Calculated properties

Compound & Symmetry & Method & Result \\
\hline
Br3Cd2Cl3Cs2 & Pmm2 & DFT-PBEsol & cell volume V 305.4 Å³; number of formula units Z 1; volume per atom 30.54 Å³ \\
Ti3NbCo8 & R3m & DFT-PBEsol & unit cell volume (hexagonal axes, Z = 3) 425.0 Å³ \\
AsFePd5 & P4/mmm & DFT-r2SCAN & volume of the unit cell (Z = 1) 107.2 Å³; volume per atom 15.32 Å³ \\
CTe2 & R-3m & r2SCAN+D3(BJ) & cell volume V (hexagonal axes, Z = 3) 323.6 Å³ \\
NpO6Pu & P-1 & r2SCAN+rVV10 & unit cell volume (8 atoms) 103.3 Å³; volume per atom 12.91 Å³ \\
CrHPO3·2H2O & P212121 & r2SCAN+U & cell volume V (Z = 4) 465.6 Å³; volume per atom 9.700 Å³ \\
CuLiP2Sr2 & Pmm2 & DFT-PBEsol & unit-cell volume 250.8 Å³; number of atoms in the cell 12; volume per atom 20.90 Å³ \\
PtSiS & Pca21 & PET-MAD-S 1.6 (machine-learned potential) & unit cell volume 197.0 Å³; number of atoms in the cell 12; volume per atom 16.41 Å³ \\